DFT results

Formula & Space group & Case & Method & Remark & Result & experiment \\
\hline
Zr-Ni-Pt compound ZrNiPt$_{2}$ & I4/mmm, No. 139 & - & r²SCAN & - & plasma frequency ω$_{p}$ 4.12 eV; root-mean-square Fermi velocity 4.69 ×10⁵ m/s; ρλ 15.2 ×10⁻¹⁶ Ω m²; minimum plasma energy ħω_p 4.11 eV; largest principal plasma frequency 4.12 eV; ρλ product along the best axis 15.0 ×10⁻¹⁶ Ω m² & - \\
Li$_{3}$FeV(P$_{2}$O$_{7}$)$_{2}$ & P1, No. 1 & - & r²SCAN+U & - & energy above the hull (EAH) 10 meV/atom; density 2.95 g cm⁻³ & - \\
molybdenum iridium silicide (Mo$_{2}$IrSi$_{3}$) & P4/mmm, No. 123 & +2% biaxial strain in the (110) plane & PBEsol+DMFT & - & maximum long-time d-shell magnetic moment in the paramagnetic phase 0.130 μ_B; maximum instantaneous local moment of a d shell 1.736 μ_B; quasiparticle mass enhancement 1.115 & - \\
FeSbO$_{4}$ (0 1 0) surface & Cmmm, No. 65 & outermost layer O, subsurface FeSbO$_{2}$, from the bulk band edges & r²SCAN+U & - & E$_{vac}$ − E$_{VBM}$ 8.06 eV & - \\
barium lutetium oxide (BaLu$_{2}$O$_{4}$) & Pnma, No. 62 & lutetium-site cerium (CeLu), site 4c at 0.07 0.25 0.39, in the growth that favours it most & r²SCAN with HSE06 band edges & further charges may be stable & formation energy with the Fermi level at midgap -0.66 eV & - \\
Si$_{2}$CN$_{4}$ (100) (Aea2)/CdS (11$\bar{2}$0) (P6$_{3}$mc) heterojunction & - & - & r²SCAN+rVV10 with HSE06 band edges & - & valence band offset E$_{v}$(Si$_{2}$CN$_{4}$) − E$_{v}$(CdS) -0.31 eV; conduction band offset E$_{c}$(Si$_{2}$CN$_{4}$) − E$_{c}$(CdS) 3.27 eV & - \\
LiBa2OsO6 & Fm-3m & - & r²SCAN & - & interband part of Im ε(ω) at a photon energy of 0.5 eV 2.0; interband part of Im ε(ω) at a photon energy of 0.75 eV 0.20; interband part of Im ε(ω) at a photon energy of 1 eV 0.01; interband part of Im ε(ω) at a photon energy of 1.25 eV 0.00; interband part of Im ε(ω) at a photon energy of 1.5 eV 0.00; interband part of Im ε(ω) at a photon energy of 2 eV 0.88 & - \\
ZrO$_{2}$ (110) (Pca2$_{1}$)/Pd (111) (Fm$\bar{3}$m) interface & - & - & r²SCAN+rVV10 & this method missed its lab check & static dielectric constant κ of the film's parent bulk crystal perpendicular to the interface 24.4; optical dielectric constant of the film's bulk crystal along the film normal 5.11 & - \\
zinc oxide (ZnO) & - & defect pair of a hydrogen interstitial and zinc-site lithium ($\mathrm{H_{i}}$–$\mathrm{Li_{Zn}}$) & HSE & Li_Zn probably holds its hole too weakly here & pairing energy (($\mathrm{Li_{Zn}}$-$\mathrm{H_{i}}$)$^{0}$ formed from $\mathrm{Li_{Zn}}^{-1}$ + $\mathrm{H_{i}}^{+1}$, > 0 is attractive) 1.15 eV & - \\
La$_{2}$Pt$_{4}$Ge$_{3}$Bi & P$\bar{4}$m2, No. 115 & - & r²SCAN & - & La 5d partial density of states at the Fermi level per eV per La atom 0.71; La 4f partial density of states at the Fermi level per eV per La atom 0.11; Pt 5d partial density of states at the Fermi level per eV per Pt atom 0.38; Ge 4s partial density of states at the Fermi level per eV per Ge atom 0.059; Ge 4p partial density of states at the Fermi level per eV per Ge atom 0.49; Bi 6s partial density of states at the Fermi level per eV per Bi atom 0.074 & - \\
Y-Hf-Ni compound YHfNi$_{2}$ & P4/mmm, No. 123 & - & r²SCAN & - & unscreened intraband plasma energy 4.97 eV; lowest bare plasma energy over all polarisations 3.93 eV; first (lowest) plasmon energy 13.57 eV; absorptance averaged over the solar spectrum in the opaque limit 43 %; visible transmittance T$_{vis}$ at a film thickness of 10 nm 36 %; width of the hyperbolic region 0.00 eV & - \\
silver germanide (Ag$_{5}$Ge) & Cmmm, No. 65 & - & r²SCAN & - & real part ε$_{1}$ of the complex permittivity for 633 nm light -14; imaginary part of the dielectric function at 633 nm 14 & - \\
Hf-Ta-Ni compound HfTa$_{3}$Ni$_{2}$ & Fmm2, No. 42 & - & r²SCAN & - & smallest nickel–nickel separation d$_{min}$ 2.45 angstrom; Ta–Ni nearest-neighbor distance 2.64 angstrom; Hf–Ni nearest-neighbor distance 2.65 angstrom & - \\
thallium copper selenide (TlCuSe) & P4/nmm, No. 129 & - & r²SCAN+rVV10 & - & lowest optical phonon frequency at Γ (imaginary shown as negative) 21.25 cm⁻¹ & - \\
Mn$_{3}$ZnN antiperovskite & - & - & r²SCAN & - & electric field gradient (EFG) V$_{zz}$ at manganese nuclei -6.51 ×10²¹ V/m²; EFG asymmetry (Mn) 0.01; abs(C$_{Q}$) for Mn 51.9 MHz; highest Mn NQR frequency 15.6 MHz; electric field gradient (EFG) V$_{zz}$ at zinc nuclei 0.30 ×10²¹ V/m²; EFG asymmetry (Zn) 0.00 & - \\
TiWPtAl3 & Amm2 & - & r²SCAN & without LO-TO splitting & ω$_{max}$(Γ) 380 cm⁻¹ & - \\
I4/mcm W5Si3(110) on Pbcm CaNb2O4(011) & - & - & r²SCAN+rVV10 & this method failed a lab check: work of separation & separation work 2.61 J/m2 & - \\
SiSeS & Ima2, No. 46 & - & r²SCAN and r²SCAN+rVV10 & - & largest electro-optic tensor element r$_{ij}$ 0.57 pm/V; max. electro-optic FOM (n³r) 4.26 pm/V; largest electro-optic n³r normalised to the permittivity along the field 1.03 pm/V & - \\
forsterite (Mg$_{2}$SiO$_{4}$) & Pnma, No. 62 & - & GGA-PBE & - & ΔE$_{f}$ -2.81 eV atom⁻¹ & formation enthalpy -2176.9 kJ/mol (forsterite, 298 K) \\
C$_{14}$H$_{8}$Cl$_{2}$O$_{2}$ & P2/c, No. 13 & - & r²SCAN+rVV10 & - & hole effective mass along the b axis 9.8 m_0; m$_{h}$* along a 14 m_0 & - \\
palladium silver telluride (Pd$_{5}$AgTe) & P4/mmm, No. 123 & - & r²SCAN & - & lattice parameter a 4.033 angstrom & - \\
niobium tantalum vanadium nitride (Nb$_{3}$TaVN$_{5}$) & Cm, No. 8 & +1% biaxial strain in the (001) plane & PET-OMAD-S (machine-learned potential) & - & energy relative to the unstrained structure 3.713 meV/atom; mean in-plane stress σ$_{∥}$ (positive = tensile) 5.829 GPa & - \\
KGeON & Pca2$_{1}$, No. 29 & - & r²SCAN & - & potassium 3p occupation number per atom 6.0; centre of gravity of the occupied K 3p states with respect to the top of the valence band -12.17 eV; germanium 4s occupation number per atom 0.7; centre of gravity of the occupied Ge 4s states with respect to the top of the valence band -8.19 eV; germanium 4p occupation number per atom 1.2; centre of gravity of the occupied Ge 4p states with respect to the top of the valence band -3.82 eV & - \\
PtSeS on WTeS & - & - & HSE06 with r²SCAN's spin-orbit shift & - & theoretical energy gap of WTeS 1.65 eV; theoretical energy gap of PtSeS 2.11 eV & - \\